Crystal  Space group  System  Functional  Remark  Result  measured
monoclinic SnSrS2  P21/c  -  r2SCAN+rVV10 shifted to the HSE06 gap  -  computed onset–gap separation (E_onset − E_gap) 0.20 eV; optical absorption edge at 10 μm⁻¹ (direct transitions only) 2.43 eV; 589 nm absorption coefficient due to k-conserving transitions 3.0 per μm; ideal solar cell efficiency for a 0.5 μm thick absorber with direct absorption only 19.4 %  -
monoclinic Ru2OBr8  C2/m  -  r2SCAN+rVV10  -  heat of formation -0.38 eV per atom  -
LaPd8P2  C2/m  -  r²SCAN  -  volume-normalized absorption cross section of a small nanosphere in water (400–700 nm) 17 μm²/μm³; volume-normalized absorption cross section of a small nanosphere in water (700–1350 nm) 4.9 μm²/μm³  -
Na2MnGe2S6  Cc  -  r²SCAN  -  electron mass parallel to the b-axis 0.48 m0; effective electron mass at 7° to the a direction 0.82 m0; electron effective mass at 7° from the normal to the ab plane 9.3 m0  -
orthorhombic Fe4Nd2Ba2O11  Cmmm  -  r2SCAN+U  -  electron mass parallel to the b-axis 1.6 m0; electron effective mass along the a axis 2.4 m0; electron effective mass me* along the c direction 2.7 m0  -
tetragonal Ba8Sb4OF2  I4/mmm  -  r2SCAN+rVV10  -  E(VB) − E(VB−1) 0.00 eV  -
monoclinic ScAuCaSe3  P21/m  -  HSE06 + spin-orbit coupling  -  S_undoped(300 K) -23 μV K⁻¹; S_undoped(600 K) -5 μV K⁻¹; S_undoped(900 K) 0 μV K⁻¹  -
Mn7V5O16  P21/c  -  r2SCAN+U  -  manganese 3d occupation number per atom 5.1; centroid of the occupied Mn 3d PDOS (E_VBM = 0) -3.62 eV; vanadium 3d occupation number per atom 3.1; centroid of the occupied V 3d PDOS (E_VBM = 0) -2.40 eV; oxygen 2p occupation number per atom 5.1; centroid of the occupied O 2p PDOS (E_VBM = 0) -4.55 eV  -
MgHgZn2TeSe3  Cc  -  HSE  -  density 5.572 g cm⁻³; average nearest-neighbor distance 2.531 Å; a-axis length 11.89 Å; cell parameter along the b axis 8.499 Å; c-axis lattice parameter 8.494 Å; angle between the a and c axes of the conventional cell 90.32 degrees  -
tetragonal Ni2PdPtFe6  P4mm  -  r²SCAN  -  magnetic moment 2.01 μ_B/atom  -
rhombohedral Ti5Mg2C3  R-3m  -  r²SCAN  -  Ti 3d partial density of states at the Fermi level per eV per Ti atom 0.71; C 2p partial density of states at the Fermi level per eV per C atom 0.058  -
orthorhombic Ga3Rh2Ca  Cmcm  -  r²SCAN  -  cell volume per atom 17.8 A^3/atom  -
orthorhombic Ga3Al3Mn2  C222  -  r²SCAN  -  density of states N(E) averaged over approximately EF ± 0.2 eV 0.315 states/eV per atom; spin polarisation in the vicinity of the Fermi level 48.98 %; highest spin magnetic moment among all atomic sites 2.320 μ_B  -
LiNpMo2O8  C2  -  r2SCAN+U  -  oxygen 2p occupation number per atom 4.8; centroid of the occupied O 2p PDOS (E_VBM = 0) -4.72 eV  -
InAlP2(001)–HfGe2 interface  -  -  r2SCAN with HSE06 band edges  this method failed a lab check: a barrier's change between two contacts on one III–V crystal; this method failed a lab check: a barrier's change between two nitrides or other such compounds on Si or Ge  φBn 1.14 eV; φBp 1.09 eV  -
ε-iron  -  -  MEAM (force field)  -  lowest optical-branch frequency at the BZ center (negative for an imaginary mode) 127.3 cm⁻¹  -
PdO2  Pnnm  (110) surface  RPBE  -  OH adsorption energy (RPBE) 1.18 eV; OOH adsorption energy (RPBE) 4.06 eV; E_ads(OH) − E_ads(OOH) (RPBE) -2.88 eV  -
triclinic Fe4Sb4Se3S  P1  -  GGA-PBEsol  -  cell volume per atom 17.1 A^3/atom  -
triclinic HgICl2  P-1  -  r2SCAN+rVV10  -  computed smallest direct gap including spin–orbit coupling (SOC) 0.39 eV  -
orthorhombic La-123  Pmmm  -  r²SCAN  -  magnetic moment 0.00 μ_B/atom  -
tetragonal gold monoiodide  P42/ncm  -  HSE  -  heat of formation -0.15 eV per atom  formation enthalpy = 0 eV/atom (298 K)
BiIn2GaS6  P21/m  -  G0W0@r2SCAN (with r2SCAN's spin-orbit coupling added)  -  computed Eg^dir (G0W0+SOC) 2.65 eV; computed Eg,dir − Eg (G0W0+SOC) 0.06 eV  -
orthorhombic In2MgSr8  Immm  -  r²SCAN  -  resistivity × MFP, worst axis 57.9 ×10⁻¹⁶ Ω m²; spin polarisation of the current -10 %  -
tetragonal CuNi14Mo  P4/mmm  -  r2SCAN + spin-orbit coupling  -  spin part of the magnetisation 0.50 T  -
monoclinic GeSiS3  P21/c  300 K  r2SCAN+rVV10  -  phononic part of the thermal conductivity for heat flow along the crystallographic a axis 1.2 W m-1 K-1; lattice contribution to the b-axis thermal conductivity 1.1 W m-1 K-1; κL along c 3.4 W m-1 K-1  -
tetragonal GaIn5S8  I-4  -  r²SCAN  -  average on-site force constant of In 98 N/m; average on-site force constant of Ga 148 N/m; average on-site force constant of S 92 N/m  -
orthorhombic copper zinc silicon sulfide  Pmn21  -  HSE  -  ε∞ 5.99; refractive index 2.45; linear birefringence 0.073; normal-incidence reflectivity from ε∞ 0.176; clamped-ion polarisability 21.4 Å³ per formula unit  -
monoclinic C16H12F5NO2  P21  -  r2SCAN+rVV10  -  carbon 2p occupation number per atom 2.5; centroid of the occupied C 2p PDOS (E_VBM = 0) -5.34 eV; hydrogen 1s occupation number per atom 0.6; centroid of the occupied H 1s PDOS (E_VBM = 0) -5.32 eV; oxygen 2p occupation number per atom 4.4; centroid of the occupied O 2p PDOS (E_VBM = 0) -4.07 eV  -
monoclinic Sn2Pb2SeSTe2  Pm  -  vdW-DF-cx  -  enthalpy of mixing ΔH_mix from the P21/m end members PbSnSTe and PbSnSeTe 2.873 meV/atom  -
rhombohedral In2Rh3Nb2  R-3m  -  r²SCAN  -  Nb 4d partial density of states at the Fermi level per eV per Nb atom 0.44; Rh 4d partial density of states at the Fermi level per eV per Rh atom 0.25; In 5s partial density of states at the Fermi level per eV per In atom 0.025; In 5p partial density of states at the Fermi level per eV per In atom 0.19  -
tetragonal IrMg2BaGe  P4/mmm  -  r²SCAN  -  barium 5p occupation number per atom 6.0; mean energy of the filled barium 5p states measured from the Fermi level -14.33 eV; iridium 5d occupation number per atom 8.5; mean energy of the filled iridium 5d states measured from the Fermi level -3.31 eV; germanium 4s occupation number per atom 1.6; mean energy of the filled germanium 4s states measured from the Fermi level -9.12 eV  -
monoclinic PdFe2KBr8  Cm  -  r2SCAN+U+rVV10  -  first-neighbor distance r(Fe–Br) 2.33 Å; first-neighbor distance r(Pd–Br) 2.58 Å; first-neighbor distance r(K–Br) 3.25 Å  -